First-principles data

crystal, symmetry, system, method, remark, result
Cr2As, P-62m, dilute Al solute, r²SCAN, it replaces As; with a chemical potential of -0.81 eV for the replaced atom, solution enthalpy referenced to the pure solute element 0.29 eV
tetragonal Cd1 Na1 P1 S4, I-4, -, r²SCAN+rVV10 shifted to the HSE06 gap, -, refractive index perpendicular to the c axis at 589 nm 2.16; RI at 589 nm (along c) 2.06